{"compound": "NpMo2O6", "space_group": "P42/mnm", "method": "r²SCAN+U", "J_s [T]": 0.71}